Compound	Symmetry	Functional	Result
orthorhombic Ca3Rh2Zn9	No. 71	r2SCAN meta-GGA	plasma frequency 3.95 eV; rms Fermi velocity 4.92 ×10⁵ m/s; resistivity times mean free path 17.0 ×10⁻¹⁶ Ω m²; lowest plasma frequency 2.81 eV; highest plasma frequency 5.20 eV; resistivity times mean free path along best axis 10.3 ×10⁻¹⁶ Ω m²
triclinic C26H24Cl2N8NiO10S2	No. 2	r²SCAN+rVV10	electrons per atom (filled shells, N 2p) 3.4; band centre from the valence band top (filled shells, N 2p) -4.47 eV; electrons per atom (filled shells, H 1s) 0.6; band centre from the valence band top (filled shells, H 1s) -5.75 eV; electrons per atom (filled shells, S 3p) 3.7; band centre from the valence band top (filled shells, S 3p) -4.25 eV